Calculated properties

intermetallic Hf₅Pb₃ [P6₃/mcm]; r2SCAN; unit cell volume 363.2 Å³; number of formula units Z 2; volume per atom 22.70 Å³
intermetallic Ga₂Al₃ [R3̄m]; PET-OMat-S (machine-learned potential); volume of the conventional unit cell (hexagonal axes) 259.6 Å³; number of formula units Z 3
intermetallic Y₃HfCu₂ [P4/mmm]; r2SCAN; unit-cell volume (Z = 1) 136.5 Å³
Ge₃Hf₃N₈ [R3]; PBEsol; volume of the conventional unit cell (hexagonal axes) 556.3 Å³; number of atoms in the cell 42; volume per atom 13.25 Å³
Na2Au2TeSe [P4mm]; r2SCAN; volume of the conventional unit cell 139.8 Å³; number of formula units Z 1; volume per atom 23.30 Å³
Hf₂N₂Po [P4̄m2]; r2SCAN; cell volume V (5 atoms) 99.65 Å³
wurtzite CdTe [P6₃mc]; PET-OMat-S (machine-learned potential); unit cell volume (4 atoms) 145.5 Å³
tantalum niobium nitride (TaNbN₂) [P6̄m2]; PBEsol; unit cell volume (4 atoms) 41.78 Å³
indium aluminum phosphide (InAlP₂) [I4̄2d]; vdW-DF-cx; unit cell volume 365.6 Å³; number of atoms in the cell 16; volume per atom 22.85 Å³
Br₂ILi [P6₃/mmc]; r2SCAN; cell volume 252.2 Å³; number of formula units Z 2; volume per atom 31.53 Å³
magnesium tin selenide (Mg₃SnSe₄) [I4̄2m]; r2SCAN; cell volume V (Z = 2) 463.4 Å³
C₅Si₄Zr [R3m]; GFN1-xTB (tight binding); cell volume V (hexagonal axes) 371.4 Å³; number of atoms in the cell 30